Simulation summary

Nb₃O₁₀V in #1 by r²SCAN (remark: doubtful: the cells may differ in a second way, such as a distortion that only some of them made, so their differences needn't come from the stated change) => volume 20.6 Å³ per atom
C₈H₇BrO₂ in #2, -2% (001) biaxial strain by r2SCAN+D3(BJ) (remark: doubtful) => hole mass (harmonic mean over directions) 2.862 m_e